DFT results

orthorhombic GaY$_2$Si$_2$ (Immm) by r²SCAN => unit cell volume (Z = 2) 204.5 Å³
In5AlN4AsP (Cm) by PET-MAD-S 1.6 (machine-learned potential) => unit cell volume 424.5 Å³, number of atoms in the cell 24
Ba2OTe (P4/nmm) by PET-OMat-S (machine-learned potential) => unit cell volume 266.7 Å³, number of atoms in the cell 8
triclinic Rh$_2$Ru$_4$Ta$_3$B$_6$ (P1) by r²SCAN => unit cell volume (15 atoms) 168.9 Å³
rhombohedral GaCu$_2$La (R$\bar{3}$m) by r²SCAN => unit cell volume (hexagonal axes) 233.9 Å³, number of atoms in the cell 12
rhombohedral HfNiF$_6$ (R$\bar{3}$) by r2SCAN+U => unit cell volume (hexagonal axes, 24 atoms) 339.6 Å³
tetragonal MoZrN$_2$ (P4/mmm) by AM05 => unit cell volume (4 atoms) 43.41 Å³
cubic InN by r2SCAN+rVV10 => unit cell volume (8 atoms) 123.8 Å³
Cs2NaAlCl6 (Fm-3m) by r2SCAN+rVV10 => unit cell volume 1057 Å³, number of atoms in the cell 40
triclinic Ti$_{13}$Se$_{24}$ (P$\bar{1}$) by r²SCAN => unit cell volume (37 atoms) 818.4 Å³
hexagonal Re$_3$WC (P$\bar{6}$m2) by r²SCAN => unit cell volume 131.0 Å³, number of formula units Z 2
rhombohedral Mg$_5$S$_3$Se$_2$ (R3m) by GGA-PBE => unit cell volume (hexagonal axes) 735.9 Å³, number of formula units Z 3
orthorhombic AlCuZr$_2$ (Pmmm) by r²SCAN => unit cell volume 72.42 Å³, number of formula units Z 1
CsC4O3SF9 (P21) by r2SCAN+rVV10 => unit cell volume (36 atoms) 504.0 Å³
Si3Ge3N8 (C2) by SevenNet-0 (machine-learned potential) => unit cell volume (28 atoms) 297.4 Å³
orthorhombic PbTlSe$_2$ (Pmmn) by r2SCAN+rVV10 => unit cell volume 223.5 Å³, number of formula units Z 2, volume per atom 27.94 Å³
V2Ni7Rh (Pm) by GGA-PBE => unit cell volume 115.5 Å³, number of formula units Z 1
Hf2TiCN2 (Imm2) by PET-OMat-S (machine-learned potential) => unit cell volume (12 atoms) 136.0 Å³
hexagonal VSrS$_3$ (P6$_3$/mmc) by GGA-PBE => unit cell volume (Z = 2) 209.9 Å³
cubic AlY$_3$O (Pm$\bar{3}$m) by WC => unit cell volume 103.0 Å³, number of formula units Z 1
HPbSeCl (C2/m) by LDA => unit cell volume 360.0 Å³, number of atoms in the cell 16
B3 ZnO by GGA-PBEsol => unit cell volume (8 atoms) 94.73 Å³, volume per atom 11.84 Å³
monoclinic Mo$_2$WS$_2$Se$_4$ (Cm) by r2SCAN+D3(BJ) => unit cell volume 354.0 Å³, number of atoms in the cell 18, volume per atom 19.66 Å³
orthorhombic Ta$_3$Hf$_2$Si$_4$ (Pnma) by r²SCAN => unit cell volume (36 atoms) 585.0 Å³
trigonal Se (P3$_1$21) by PBE+D4 => unit cell volume (3 atoms) 72.90 Å³
monoclinic Sr$_2$SiO$_4$ by r2SCAN+rVV10 => unit cell volume 386.1 Å³, number of formula units Z 4, volume per atom 13.79 Å³
rhombohedral Al$_3$RuTa$_2$ (R$\bar{3}$m) by HISS => unit cell volume (hexagonal axes) 271.4 Å³, number of atoms in the cell 18
orthorhombic Nb$_2$ZrHfO$_8$ (Pmm2) by GGA-PBEsol => unit cell volume 127.5 Å³, number of formula units Z 1
monoclinic Sb (C2/m) by r2SCAN+D3(BJ) => unit cell volume 122.5 Å³, number of atoms in the cell 4
Sc2BN3 (P-3m1) by GGA-PBEsol => unit cell volume (6 atoms) 55.36 Å³
rhombohedral PtSrGe$_2$ (R$\bar{3}$m) by vdW-DF3-opt1 => unit cell volume (hexagonal axes) 255.8 Å³, number of formula units Z 3
trigonal LiScS$_2$ (P3m1) by r²SCAN => unit cell volume 78.17 Å³, number of atoms in the cell 4, volume per atom 19.54 Å³